## Ta₂MoZnGa in No. 26
PET-OMAD-S (machine-learned potential) results
volume of the conventional unit cell: 155.0 Å³
number of atoms in the cell: 10
volume per atom: 15.50 Å³